[r2SCAN meta-GGA] Cu3RuO4 [Pnnm]: magnetic moment = 1.00 μB/formula unit
[rev-vdW-DF2] Fe2OSeI2 [P4mm] (remark: another spin order may be lower): magnetic moment = 4.01 μB/formula unit
[r2SCAN meta-GGA] NaPd3O4 [Pm-3n]: magnetic moment = 0.00 μB/formula unit
[r2SCAN meta-GGA] calcium lanthanum oxide (Ca2La2O5) [P2_1/c]: magnetic moment = 0.00 μB/formula unit
[DFT (PBE)] Zr6Mn7Al16 [Fm-3m] (remark: another spin order may be lower): magnetic moment = 17.34 μB/formula unit
[optB86b-vdW] rhenium boride (ReB2) [R-3m]: magnetic moment = 0.00 μB/formula unit
[r2SCAN+rVV10] In2SiS3 [P-1]: magnetic moment = 0.00 μB/formula unit
[r2SCAN+U] Na5Mn2GaF12 [P-1]: magnetic moment = 0.00 μB/formula unit
[r2SCAN meta-GGA] Li4O(O2) [C2/m]: magnetic moment = 0.00 μB/formula unit
[HSE06 hybrid DFT] V2FeIr9 intermetallic [P4/mmm] (remark: not the ground state): magnetic moment = 4.38 μB/formula unit
[rSCAN] CePt [Pm-3m]: magnetic moment = 1.00 μB/formula unit
[HSE06 hybrid DFT] BeAsP [C2/c]: magnetic moment = 0.00 μB/formula unit
[r2SCAN meta-GGA] lithium protactinium hafnium selenide (Li3PaHf2Se6) [C2/m]: magnetic moment = 0.00 μB/formula unit
[r2SCAN meta-GGA] Hf6CrSn2 intermetallic [P-62m]: magnetic moment = 0.00 μB/formula unit
[WC] vanadium niobium tantalum oxide (VNb2TaO8) [Pm] (remark: another spin order may be lower): magnetic moment = 2.45 μB/formula unit
[r2SCAN+rVV10] Li2PdBr4 [Cmce]: magnetic moment = 0.00 μB/formula unit